First-principles data

Within DFT (r2SCAN), Ba2Pt [P42/mnm] is found to have a unit-cell volume of 262.0 Å³, a number of formula units Z of 2 and a volume per atom of 43.66 Å³.
tetragonal YC2 [I4/mmm] was studied in rev-vdW-DF2, where its unit-cell volume (6 atoms) equals 82.76 Å³.
Within SevenNet-l3i5 (machine-learned potential), CoB [Cmcm] is found to have a unit-cell volume of 62.00 Å³ and a number of atoms in the cell of 8.
hexagonal Y2Ni12As7 [P-6, #174] was studied in DFT-PBE, where its unit-cell volume equals 290.4 Å³, its number of atoms in the cell equals 21 and its volume per atom equals 13.83 Å³.
orthorhombic Ag2PdO2 [Immm, #71] was studied in MS2, where its unit-cell volume (10 atoms) equals 134.4 Å³.
tetragonal Sr2MnTiO6 [P4/mbm, #127] was studied in DFT (r2SCAN), where its unit-cell volume (Z = 2) equals 228.2 Å³.
Within DFT-PBEsol, CdHg3SeTe3 [Amm2] is found to have a unit-cell volume of 528.8 Å³ and a number of formula units Z of 2.
Within r²SCAN+rVV10, Tl2PbHfSe4 [C2/c] is found to have a unit-cell volume (32 atoms) of 894.7 Å³.
Nb3VRh4In2 [Amm2] was studied in DFT-PBEsol, where its unit-cell volume (20 atoms) equals 321.6 Å³.
Within r²SCAN+rVV10, monoclinic In4TiS4 [P2_1/c, #14] is found to have a unit-cell volume (Z = 4) of 960.8 Å³.
Within DFT-PBEsol, CoNi2Al6 [I4/mmm] is found to have a unit-cell volume of 268.1 Å³ and a number of atoms in the cell of 18.
orthorhombic In3MoO6 [Ibca, #73] was studied in r²SCAN+U, where its unit-cell volume equals 1039 Å³, its number of formula units Z equals 8 and its volume per atom equals 12.99 Å³.